Computed values

GaN₄O₂PSi₂ (P1) (temperature: 300, mass of: Si, mass: 50.4) was studied in Boltzmann equation in r²SCAN, with Si's mass set to 50.4, where its off-diagonal share of the phonon thermal conductivity at 300 K from r2SCAN Boltzmann transport with one atomic species assigned a different mass equals 0.26 %, its four-phonon contribution to the total scattering rate of heat-carrying phonons at 300 K with one element's mass modified (BTE, r2SCAN) equals 5.4 %, its phonon mean free path at 50% cumulative lattice thermal conductivity at 300 K (BTE, r2SCAN, one element's mass changed) equals 291.3 nm, its r2SCAN phonon thermal conductivity in the a direction at 300 K from Boltzmann transport theory with one element's mass artificially altered equals 39.36 W/m·K, its r2SCAN lattice thermal conductivity κ_lat in the b direction at 300 K from the Boltzmann transport equation with one element's mass altered equals 36.55 W/m·K and its lattice thermal conductivity along the c axis at 300 K (BTE, r2SCAN, one element's mass modified) equals 45.48 W/m·K.
Within Boltzmann equation in r²SCAN+rVV10, with Se's mass set to 127.6, Bi₂Se₅Sr₂ (P-3m1) (temperature: 300, mass of: Se, mass: 127.6) is found to have an off-diagonal share of the phonon thermal conductivity at 300 K from r2SCAN Boltzmann transport with one atomic species assigned a different mass of 9.11 %, a four-phonon contribution to the total scattering rate of heat-carrying phonons at 300 K with one element's mass modified (BTE, r2SCAN) of 8.0 %, a phonon mean free path at 50% cumulative lattice thermal conductivity at 300 K (BTE, r2SCAN, one element's mass changed) of 14.8 nm, a r2SCAN phonon thermal conductivity in the a direction at 300 K from Boltzmann transport theory with one element's mass artificially altered of 2.20 W/m·K, a r2SCAN lattice thermal conductivity κ_lat in the b direction at 300 K from the Boltzmann transport equation with one element's mass altered of 2.20 W/m·K and a lattice thermal conductivity along the c axis at 300 K (BTE, r2SCAN, one element's mass modified) of 0.67 W/m·K.